First-principles data

compound	space group	system	method	holes' conductivity mass on HSE06's bands [mₑ]
zinc-blende AlP	F-43m	carriers: holes	a thermal average over PBEsol's bands (fitted to HSE06's, with spin-orbit coupling)	0.684